{"formula": "NbBe2B2", "sg": "P4/mbm", "xc": "r2SCAN meta-GGA", "conventional cell volume [Å³]": 93.10, "number of formula units Z": 2}
{"formula": "heazlewoodite (Ni3S2)", "xc": "r2SCAN meta-GGA", "conventional cell volume (hexagonal axes) [Å³]": 197.0, "number of formula units Z": 3}
{"formula": "PbSn2ZnSe4", "sg": "#10", "xc": "DFT (PBEsol)", "conventional cell volume (Z = 1) [Å³]": 198.9, "volume per atom [Å³]": 24.86}
{"formula": "BaAgAuGa2", "sg": "#44", "xc": "r2SCAN+SOC", "conventional cell volume [Å³]": 231.1, "number of formula units Z": 2}
{"formula": "PdGaS3", "sg": "#58", "xc": "r2SCAN+rVV10", "conventional cell volume [Å³]": 410.4, "number of formula units Z": 4, "volume per atom [Å³]": 20.52}
{"formula": "Ag", "sg": "#229", "xc": "r2SCAN meta-GGA", "conventional cell volume (2 atoms) [Å³]": 34.89}
{"formula": "Mg(ClO4)2", "sg": "#2", "xc": "r2SCAN+rVV10", "conventional cell volume [Å³]": 271.5, "number of formula units Z": 2}
{"formula": "InI", "sg": "#63", "xc": "DFT (PBEsol)", "conventional cell volume [Å³]": 277.2, "number of atoms in the cell": 8}
{"formula": "ThNi", "sg": "#62", "xc": "DFT (PBEsol)", "conventional cell volume (Z = 8) [Å³]": 327.9}
{"formula": "Ga3BiSe4Te2", "sg": "#8", "xc": "DFT-LDA", "conventional cell volume (20 atoms) [Å³]": 528.2}
{"formula": "AgAsS", "sg": "Pnma", "xc": "r2SCAN meta-GGA", "conventional cell volume [Å³]": 280.5, "number of formula units Z": 4, "volume per atom [Å³]": 23.38}
{"formula": "Mg4Hg6Te3S5Se2", "sg": "#5", "xc": "DFT (PBEsol)", "conventional cell volume [Å³]": 1106, "number of atoms in the cell": 40}